When orthorhombic B2CoFe [#38] is calculated with PBEsol (remark: other calculations of this phase find no net moment), the magnetic moment is 0.90 μB/formula unit. We ran r2SCAN on tetragonal O4ReZr [#109] and found that its magnetic moment is 0.00 μB/formula unit. When Mg2PN3 [Cmc21] is calculated with r2SCAN, the magnetic moment is 0.00 μB/formula unit. When monoclinic ClCrHoO4 [#12] is calculated with r2SCAN+rVV10 (remark: 4f moments left out), the magnetic moment is 0.00 μB/formula unit. When hexagonal Co3F14Sr4 [#189] is calculated with r2SCAN (remark: another spin order may be lower), the magnetic moment is 9.01 μB/formula unit. When orthorhombic CaMn2O3 [#65] is calculated with PBE (remark: another spin order may be lower), the magnetic moment is 6.95 μB/formula unit. When tetragonal GaMnSi [#129] is calculated with r2SCAN, the magnetic moment is 2.2 μB/formula unit. When orthorhombic Cd2F6Hg [#71] is calculated with r2SCAN+rVV10, the magnetic moment is 0.00 μB/formula unit. We ran r2SCAN+rVV10 on orthorhombic Ca2CdO3 [#70] and found that its magnetic moment is 0.00 μB/formula unit. We ran r2SCAN on tetragonal AlGa2Zr [#139] and found that its magnetic moment is 0.00 μB/formula unit. When orthorhombic GeO3Ru [#36] is calculated with r2SCAN, the magnetic moment is 0.00 μB/formula unit. When orthorhombic Ba2Se3Zn [#62] is calculated with r2SCAN+rVV10, the magnetic moment is 0.00 μB/formula unit. We ran r2SCAN on hexagonal LaPtSn [#187] and found that its magnetic moment is 0.00 μB/formula unit. We ran r2SCAN on Ca2Ir2SO5 [Cm] and found that its magnetic moment is 0.00 μB/formula unit. When orthorhombic Fe3Zn [#65] is calculated with TM (remark: doubtful; other calculations of this phase find no net moment), the magnetic moment is 3.13 μB/formula unit. We ran TASK on monoclinic KMn3O6 [#12] (remark: other calculations of this phase find no net moment) and found that its magnetic moment is 10.0 μB/formula unit. We ran r2SCAN+rVV10 on orthorhombic BaFe2Se3 [#38] and found that its magnetic moment is 0.00 μB/formula unit. We ran r2SCAN on orthorhombic AlGa2Gd3Ni3 [#38] (remark: another spin order may be lower) and found that its magnetic moment is 22.16 μB/formula unit. When rhombohedral AlCdSbTe [#160] is calculated with r2SCAN, the magnetic moment is 0.00 μB/formula unit. We ran r2SCAN on Y6SeO12 [R-3] and found that its magnetic moment is 0.00 μB/formula unit. When monoclinic Ga3NaS12Y14 [#8] is calculated with r2SCAN, the magnetic moment is 0.00 μB/formula unit. When monoclinic lanthanum(III) molybdate [#15] is calculated with r2SCAN+U, the magnetic moment is 0.00 μB/formula unit. We ran r2SCAN+U+rVV10 on Pb2MnVO6 [Cm] and found that its magnetic moment is 0.00 μB/formula unit. When trigonal AuBaCuH [#156] is calculated with r2SCAN, the magnetic moment is 0.00 μB/formula unit. We ran LDA on orthorhombic O4TaTi [#65] and found that its magnetic moment is 0.00 μB/formula unit. When full-Heusler MnRu2Sb is calculated with r2SCAN (remark: other calculations of this phase find no net moment), the magnetic moment is 4.08 μB/formula unit. When LiCaLuMg13Se15S [R3m] is calculated with r2SCAN, the magnetic moment is 0.00 μB/formula unit. When orthorhombic Al3Mo12Si [#47] is calculated with r2SCAN, the magnetic moment is 0.00 μB/formula unit. We ran r2SCAN on CaFe2Si2B [P4/mmm] and found that its magnetic moment is 0.00 μB/formula unit. When triclinic potassium tricyanomethanide [#2] is calculated with r2SCAN, the magnetic moment is 0.00 μB/formula unit. When tetragonal As2Ga4SeSn [#121] is calculated with r2SCAN+rVV10, the magnetic moment is 0.00 μB/formula unit. When orthorhombic Ga3SbTi12 [#47] is calculated with r2SCAN, the magnetic moment is 0.00 μB/formula unit.